Computed values

## Hf2SnSb3 in P-4m2
HSE06 results
volume of the conventional unit cell: 141.9 Å³
number of formula units Z: 1

## IrZnAl2 in P4/mmm
r2SCAN+rVV10 results
volume of the conventional unit cell: 57.16 Å³
number of atoms in the cell: 4

## Y6InBiC2 in Fm-3m
HSE12 results
volume of the conventional unit cell: 940.0 Å³
number of formula units Z: 4

## Zr6Pd5Zn in P-1
r2SCAN results
volume of the conventional unit cell (Z = 1): 224.2 Å³
volume per atom: 18.68 Å³

## (SBr3)(BBr4) in R3m
r2SCAN+D4 results
volume of the conventional unit cell (hexagonal axes, Z = 3): 909.1 Å³

## vesignieite BaCu3V2O8(OH)2 in C2/m
r2SCAN results
volume of the conventional unit cell: 418.7 Å³
number of atoms in the cell: 36

## Rb3KNa2P2 in P3m1
r2SCAN+rVV10 results
volume of the conventional unit cell: 258.2 Å³
number of atoms in the cell: 8

## PtAuS2 in P2/m
MACE-MPA-0 (machine-learned potential) results
volume of the conventional unit cell (Z = 2): 160.7 Å³
volume per atom: 20.09 Å³

## alpha-quartz germanium dioxide
MACE-MPA-0 (machine-learned potential) results
volume of the conventional unit cell: 129.3 Å³
number of formula units Z: 3

## Ta5Mn4Rh in P4/mmm
HSE06 results
volume of the conventional unit cell: 144.7 Å³
number of formula units Z: 1

## Ca2YTaO6 in P2_1/c
PBE results
volume of the conventional unit cell: 267.0 Å³
number of atoms in the cell: 20

## CsZnCmS3 in Cmcm
r2SCAN+rVV10 results
volume of the conventional unit cell: 661.7 Å³
number of atoms in the cell: 24

## Au12Zn6Ge in R-3
r2SCAN results
volume of the conventional unit cell (hexagonal axes, Z = 3): 942.2 Å³

## LiAl2Se3I in Cm
r2SCAN+rVV10 results
volume of the conventional unit cell: 367.6 Å³
number of atoms in the cell: 14

## Mg2ZnO3 in Cmc2_1
MACE-MPA-0 (machine-learned potential) results
volume of the conventional unit cell: 292.7 Å³
number of atoms in the cell: 24

## Nb4W4CuHg in C2/m
r2SCAN results
volume of the conventional unit cell (Z = 4): 675.6 Å³

## Ba2Ca13Pt6In3 in C2/m
r2SCAN results
volume of the conventional unit cell: 2799 Å³
number of formula units Z: 4
volume per atom: 29.16 Å³

## Cd3SnSeTe3 in R3m
r2SCAN+D3(BJ) results
volume of the conventional unit cell (hexagonal axes): 842.3 Å³
number of atoms in the cell: 24

## SrGa2GeO6 in C2/c
r2SCAN results
volume of the conventional unit cell: 566.0 Å³
number of atoms in the cell: 40
volume per atom: 14.15 Å³

## Y4Ag2ZnGa in R-3m
r2SCAN results
volume of the conventional unit cell (hexagonal axes): 561.8 Å³
number of formula units Z: 3
volume per atom: 23.41 Å³

## Ca2Mn2AsBr5 in P-3m1
r2SCAN+U+rVV10 results
volume of the conventional unit cell (20 atoms): 562.8 Å³

## Mg17Zn11Si in Cm
r2SCAN results
volume of the conventional unit cell: 1053 Å³
number of atoms in the cell: 58

## orthorhombic PtSi in Pnma
PBEsol results
volume of the conventional unit cell: 119.1 Å³
number of formula units Z: 4

## SnGeTe2 in R3m
PBEsol results
volume of the conventional unit cell (hexagonal axes): 687.3 Å³
number of formula units Z: 6